formula, space group, system, theory, result
Li2Ge2O5, Ccc2, -, DFT-r2SCAN, energy separation between the two highest valence bands 0.05 eV
V2PTe2, "R-3m, #166", -, r2SCAN+rVV10, net magnetization 0.00 μB per atom
Ba4BiInO8, "Cmmm, #65", -, DFT-HSE06, calculated band gap E_g 2.65 eV
HgCdTe2, P-4m2, -, r2SCAN+rVV10, electron effective mass in the ab plane 0.038 mₑ; electron effective mass along [001] 0.040 mₑ
tetragonal Nb5Te4 (100) on a hexagonal WSe2 (0001) substrate, -, -, r2SCAN+rVV10, shortest interatomic distance across the interface 3.48 angstrom; interface dipole potential -0.134 eV
NaMgAs, F-43m, on the lattice of NaMgSb, DFT-HSE06, calculated minimum direct band gap 0.777 eV
LiFeO2, "Pna21, #33", -, DFT-HSE06, calculated band gap E_g 4.64 eV
hexagonal Si3N4 (10-10) on a rhombohedral Bi2Te2Se (0001) substrate, -, -, r2SCAN+rVV10, work per unit area to separate the interface into two free surfaces 0.68 J/m²; shortest interatomic distance across the interface 2.19 angstrom; interface dipole potential 1.22 eV